First-principles data

wurtzite SnC
functional: PET-OMAD-S (machine-learned potential)
formation energy from the elements: 0.75 eV atom⁻¹

Be3 Co2 Ni1 [No. 63]
functional: r2SCAN meta-GGA
formation energy from the elements: -0.30 eV atom⁻¹